Calculated properties

When scheelite-type YVO4 (I41/a) is calculated with GGA-PBEsol, the unit-cell volume is 279.2 Å³ and the number of atoms in the cell is 24.

We ran GGA-PBE on CaLi2O4Pb (I-42m) and found that its unit-cell volume is 207.8 Å³ and its number of atoms in the cell is 16.

We ran HSE on CsCl-type AsU and found that its unit-cell volume (2 atoms) is 43.91 Å³.

We ran r2SCAN+D3(BJ) on AlZr4 (I4/m) and found that its unit-cell volume (Z = 2) is 212.8 Å³.

We ran r²SCAN on CS3Te4Y8 (R-3m) and found that its unit-cell volume (hexagonal axes) is 1175 Å³ and its number of atoms in the cell is 48.

When Na2In3Pb3 (Pmmm) is calculated with GGA-PBE, the unit-cell volume is 227.3 Å³, the number of formula units Z is 1 and the volume per atom is 28.42 Å³.

When MnNi4Sc (F-43m) is calculated with r²SCAN, the unit-cell volume is 304.3 Å³ and the number of formula units Z is 4.

When NiO6Sr2Te (Fm-3m) is calculated with r²SCAN, the unit-cell volume (40 atoms) is 494.0 Å³.

We ran r²SCAN on H4KN2Na (Pm) and found that its unit-cell volume is 97.66 Å³, its number of formula units Z is 1 and its volume per atom is 12.21 Å³.

We ran r²SCAN on Ru (Fm-3m) and found that its unit-cell volume is 54.23 Å³ and its number of atoms in the cell is 4.

When Cs3SiTe4Tl (P-43n) is calculated with r2SCAN+rVV10, the unit-cell volume is 3201 Å³ and the number of atoms in the cell is 72.

When HfS4Zr (P-4m2) is calculated with GGA-PBEsol, the unit-cell volume is 119.2 Å³ and the number of formula units Z is 1.

When PbNb2O6 (C2/c) is calculated with r²SCAN, the unit-cell volume is 476.3 Å³ and the number of formula units Z is 4.

We ran r²SCAN on ZrIrGa2 (Cmcm) and found that its unit-cell volume is 265.8 Å³ and its number of atoms in the cell is 16.

We ran r2SCAN+U on Am2MgO6V (C2/m) and found that its unit-cell volume (20 atoms) is 231.8 Å³ and its volume per atom is 11.59 Å³.

When C2SiTi (P6_3mc) is calculated with GGA-PBE, the unit-cell volume is 94.57 Å³, the number of formula units Z is 2 and the volume per atom is 11.82 Å³.

When AsRuZr (P-62m) is calculated with r²SCAN, the unit-cell volume (Z = 3) is 147.7 Å³.

We ran PET-MAD-S 1.6 (machine-learned potential) on Br2ClI3Rb2W (Cm) and found that its unit-cell volume is 647.1 Å³ and its number of atoms in the cell is 18.

When AuGa6La (P4/mmm) is calculated with GGA-PBEsol, the unit-cell volume (8 atoms) is 154.4 Å³ and the volume per atom is 19.29 Å³.

We ran r2SCAN+U on Mn2NbO12V3 (P1) and found that its unit-cell volume (Z = 1) is 209.3 Å³.

We ran r2SCAN+D4 on (C12H8Cl)Cl (P-1) and found that its unit-cell volume (44 atoms) is 470.4 Å³.

When Ca2Ag3F7 (Cmc21) is calculated with r²SCAN, the unit-cell volume (48 atoms) is 729.1 Å³.

We ran MACE-MPA-0 (a learned potential that was trained on PBE), at its own relaxed structure and not DFT's on Co3Nb (P6_3mc) and found that its unit-cell volume is 300.2 Å³ and its number of formula units Z is 6.

We ran PET-OMat-S (machine-learned potential) on NbW2 (Fmmm) and found that its unit-cell volume is 201.3 Å³, its number of atoms in the cell is 12 and its volume per atom is 16.78 Å³.